* Br1 C1 Ce1 N2 (space group P2₁/m): r²SCAN magnetic moment 0.0 μ_B/atom